monoclinic Zn$_7$Ag$_2$Ca$_9$ in P2/m by r²SCAN → crystal density 3.35 g/cm3, cohesive energy E$_c$ 2.14 eV/atom, density of states at the Fermi level 0.691 per eV per atom
orthorhombic CaLiSi in Immm by r²SCAN → crystal density 1.93 g/cm3, energy above the lowest-energy combination of other phases 160 meV/atom, cohesive energy E$_c$ 3.08 eV/atom, density of states at the Fermi level 0.40 per eV per atom
ScGa2 in Cmmm by r²SCAN → crystal density 5.78 g/cm3, energy above the lowest-energy combination of other phases 50 meV/atom, cohesive energy E$_c$ 3.81 eV/atom, density of states at the Fermi level 0.39 per eV per atom
cubic ThNF in F$\bar{4}$3m by r²SCAN → crystal density 9.56 g/cm3, cohesive energy E$_c$ 6.91 eV/atom